DFT results

GGA-PBEsol predicts that SnPbGe3Si3 [Pm] has a unit-cell parameter a of 5.870 angstrom, a cell length b of 4.105 angstrom, a c-axis length of 8.229 angstrom, a density of 5.260 g/cm3, an average nearest-neighbor distance of 2.470 angstrom and a ∠(a, c) of the conventional cell of 90.28 deg.

GGA-PBEsol predicts that Ru2Co11NiZn2 [I4/mmm] (+2% biaxial strain in the (001) plane) has a unit-cell parameter a of 5.104 angstrom, a c-axis length of 13.67 angstrom, a density of 9.699 g/cm3, an average nearest-neighbor distance of 2.477 angstrom, a minimum distance from Zn to its nearest neighbors of 2.490 angstrom and a distance from zinc to the furthest atom in its first coordination sphere of 2.552 angstrom.